DFT results

| compound | space group | theory | result |
|---|---|---|---|
| ZrTi | Amm2 | r²SCAN | ε<sub>2</sub>^inter(0.5 eV) 91; ε<sub>2</sub>^inter(0.75 eV) 69; ε<sub>2</sub>^inter(1 eV) 55; ε<sub>2</sub>^inter(1.25 eV) 43; ε<sub>2</sub>^inter(1.5 eV) 34; ε<sub>2</sub>^inter(2 eV) 26 |
| Rh<sub>4</sub>Sn<sub>3</sub>Te | Pm, monoclinic | r²SCAN | ε<sub>2</sub>^inter(3 eV) 15; ε<sub>2</sub>^inter(5 eV) 11 |
| Mn<sub>2</sub>Cm<sub>2</sub>O<sub>7</sub> | Fd-3m, cubic | r2SCAN+U | ε<sub>2</sub>^inter(0.5 eV) 3.6; ε<sub>2</sub>^inter(0.75 eV) 3.2; ε<sub>2</sub>^inter(1 eV) 5.6; ε<sub>2</sub>^inter(1.25 eV) 4.9; ε<sub>2</sub>^inter(1.5 eV) 5.2; ε<sub>2</sub>^inter(2 eV) 4.4 |
| LaIrI | P-3m1 | r2SCAN+rVV10 | ε<sub>2</sub>^inter(3 eV) 12; ε<sub>2</sub>^inter(5 eV) 7.7 |
| Sc<sub>4</sub>Rh<sub>2</sub>In<sub>5</sub> | P2/m, monoclinic | r²SCAN | ε<sub>2</sub>^inter(3 eV) 13; ε<sub>2</sub>^inter(5 eV) 7.9 |
| Sr<sub>2</sub>Pd<sub>6</sub>InGe | C2/m, monoclinic | r²SCAN | ε<sub>2</sub>^inter(0.5 eV) 51; ε<sub>2</sub>^inter(0.75 eV) 35; ε<sub>2</sub>^inter(1 eV) 22; ε<sub>2</sub>^inter(1.25 eV) 16; ε<sub>2</sub>^inter(1.5 eV) 15; ε<sub>2</sub>^inter(2 eV) 17 |
| YIr<sub>4</sub>Ge<sub>6</sub> | I-42m, tetragonal | r²SCAN | ε<sub>2</sub>^inter(3 eV) 16; ε<sub>2</sub>^inter(5 eV) 12 |
| Zr<sub>2</sub>MnRu | Fm-3m, cubic | r²SCAN | ε<sub>2</sub>^inter(3 eV) 15; ε<sub>2</sub>^inter(5 eV) 13 |
| ordered In<sub>0.5</sub>Ga<sub>3.5</sub>Sn | Cmmm, orthorhombic | r²SCAN | ε<sub>2</sub>^inter(3 eV) 10; ε<sub>2</sub>^inter(5 eV) 2.2 |
| YMg<sub>2</sub>Pd<sub>2</sub> | I4/mmm, tetragonal | r²SCAN | ε<sub>2</sub>^inter(3 eV) 7.3; ε<sub>2</sub>^inter(5 eV) 4.8 |
| CaLaCu<sub>2</sub> | Fm-3m, cubic | r²SCAN | ε<sub>2</sub>^inter(0.5 eV) 57; ε<sub>2</sub>^inter(0.75 eV) 54; ε<sub>2</sub>^inter(1 eV) 24; ε<sub>2</sub>^inter(1.25 eV) 13; ε<sub>2</sub>^inter(1.5 eV) 9.1; ε<sub>2</sub>^inter(2 eV) 7.6 |
| Ti<sub>2</sub>TaPd<sub>8</sub> | C2/m, monoclinic | r²SCAN | ε<sub>2</sub>^inter(3 eV) 26; ε<sub>2</sub>^inter(5 eV) 8.1 |
| GdRhIn | P-62m, hexagonal | r²SCAN | ε<sub>2</sub>^inter(3 eV) 14; ε<sub>2</sub>^inter(5 eV) 6.8 |
| UCuGa | P6<sub>3</sub>/mmc, hexagonal | r²SCAN | ε<sub>2</sub>^inter(0.5 eV) 56; ε<sub>2</sub>^inter(0.75 eV) 49; ε<sub>2</sub>^inter(1 eV) 39; ε<sub>2</sub>^inter(1.25 eV) 38; ε<sub>2</sub>^inter(1.5 eV) 31; ε<sub>2</sub>^inter(2 eV) 25 |
| ordered RhSb<sub>0.5</sub>As<sub>0.5</sub> | Pmc2<sub>1</sub>, orthorhombic | r²SCAN | ε<sub>2</sub>^inter(3 eV) 14; ε<sub>2</sub>^inter(5 eV) 14 |
| MgAg<sub>2</sub>Ga<sub>6</sub> | P6/mmm, hexagonal | r²SCAN | ε<sub>2</sub>^inter(0.5 eV) 103; ε<sub>2</sub>^inter(0.75 eV) 54; ε<sub>2</sub>^inter(1 eV) 51; ε<sub>2</sub>^inter(1.25 eV) 59; ε<sub>2</sub>^inter(1.5 eV) 37; ε<sub>2</sub>^inter(2 eV) 15 |
| MnPd2Ag | P4/mmm | r²SCAN | ε<sub>2</sub>^inter(0.5 eV) 6.4; ε<sub>2</sub>^inter(0.75 eV) 2.6; ε<sub>2</sub>^inter(1 eV) 7.8; ε<sub>2</sub>^inter(1.25 eV) 13; ε<sub>2</sub>^inter(1.5 eV) 20; ε<sub>2</sub>^inter(2 eV) 27 |
| AgZn<sub>6</sub>Al<sub>5</sub> | C2/m, monoclinic | r²SCAN | ε<sub>2</sub>^inter(0.5 eV) 246; ε<sub>2</sub>^inter(0.75 eV) 129; ε<sub>2</sub>^inter(1 eV) 52; ε<sub>2</sub>^inter(1.25 eV) 29; ε<sub>2</sub>^inter(1.5 eV) 20; ε<sub>2</sub>^inter(2 eV) 19 |
| CaPdZn<sub>3</sub> | Cmcm, orthorhombic | r²SCAN | ε<sub>2</sub>^inter(3 eV) 5.2; ε<sub>2</sub>^inter(5 eV) 4.5 |
| Mg2InBi | P21/m | r2SCAN+rVV10 | ε<sub>2</sub>^inter(3 eV) 18; ε<sub>2</sub>^inter(5 eV) 3.5 |
| Zr<sub>2</sub>CuGa<sub>3</sub> | Fmmm, orthorhombic | r²SCAN | ε<sub>2</sub>^inter(3 eV) 16; ε<sub>2</sub>^inter(5 eV) 12 |
| LaFeB | P4/nmm | r2SCAN+rVV10 | ε<sub>2</sub>^inter(3 eV) 13; ε<sub>2</sub>^inter(5 eV) 7.4 |
| Y<sub>2</sub>Pd<sub>3</sub>PtGe<sub>4</sub> | P-4m2, tetragonal | r²SCAN | ε<sub>2</sub>^inter(3 eV) 8.6; ε<sub>2</sub>^inter(5 eV) 7.6 |
| FeAgGa | P4/nmm, tetragonal | r²SCAN | ε<sub>2</sub>^inter(3 eV) 12; ε<sub>2</sub>^inter(5 eV) 8.1 |
| Ca<sub>4</sub>PuH<sub>10</sub> | R-3m, rhombohedral | r²SCAN | ε<sub>2</sub>^inter(3 eV) 0.82; ε<sub>2</sub>^inter(5 eV) 4.7 |
| YPt<sub>3</sub>Zn<sub>2</sub> | P6/mmm, hexagonal | r²SCAN | ε<sub>2</sub>^inter(0.5 eV) 75; ε<sub>2</sub>^inter(0.75 eV) 56; ε<sub>2</sub>^inter(1 eV) 24; ε<sub>2</sub>^inter(1.25 eV) 18; ε<sub>2</sub>^inter(1.5 eV) 15; ε<sub>2</sub>^inter(2 eV) 20 |
| Ca<sub>3</sub>NiGa<sub>3</sub>Ge<sub>2</sub> | P-62m, hexagonal | r²SCAN | ε<sub>2</sub>^inter(0.5 eV) 21; ε<sub>2</sub>^inter(0.75 eV) 16; ε<sub>2</sub>^inter(1 eV) 21; ε<sub>2</sub>^inter(1.25 eV) 33; ε<sub>2</sub>^inter(1.5 eV) 29; ε<sub>2</sub>^inter(2 eV) 29 |
| TiNbSi<sub>2</sub>As<sub>2</sub> | P4mm, tetragonal | r²SCAN | ε<sub>2</sub>^inter(3 eV) 25; ε<sub>2</sub>^inter(5 eV) 15 |
| Zr<sub>8</sub>Cu<sub>3</sub>Ag | P4/mmm, tetragonal | r²SCAN | ε<sub>2</sub>^inter(3 eV) 12; ε<sub>2</sub>^inter(5 eV) 8.9 |
| Ba<sub>2</sub>Au<sub>3</sub>GaGe<sub>4</sub> | P-4m2, tetragonal | r²SCAN | ε<sub>2</sub>^inter(0.5 eV) 72; ε<sub>2</sub>^inter(0.75 eV) 36; ε<sub>2</sub>^inter(1 eV) 28; ε<sub>2</sub>^inter(1.25 eV) 19; ε<sub>2</sub>^inter(1.5 eV) 19; ε<sub>2</sub>^inter(2 eV) 15 |
| Sc3Mg3PdAu2 | P-62m | r²SCAN | ε<sub>2</sub>^inter(3 eV) 8.2; ε<sub>2</sub>^inter(5 eV) 8.0 |
| ordered SrMg<sub>0.5</sub>Zn<sub>1.5</sub>Sn<sub>2</sub> | P-4m2, tetragonal | r²SCAN | ε<sub>2</sub>^inter(3 eV) 20; ε<sub>2</sub>^inter(5 eV) 5.0 |